Calculated properties

crystal	symmetry	functional	lead of the best altermagnetic order over the best other [meV per magnetic atom]
YCo4Ga8	I4/mmm	DFT (r2SCAN)	-0.6